According to GGA-PBEsol, MoSn2 (space group P6222) has a volume of the unit cell (Z = 3) of 172.1 Å³ and a volume per atom of 19.12 Å³.
At the BEEF-vdW level, Al9Rh3Y2 (space group Cmcm, orthorhombic) shows a volume of the unit cell of 944.2 Å³ and a number of atoms in the cell of 56.
According to r²SCAN, Mg4GeSiO8 (space group P3m1, trigonal) has a volume of the unit cell (14 atoms) of 149.1 Å³ and a volume per atom of 10.65 Å³.
According to MACE-MPA-0 (machine-learned potential), Bi2RuAlO6 (space group I4/m) has a volume of the unit cell of 236.4 Å³ and a number of formula units Z of 2.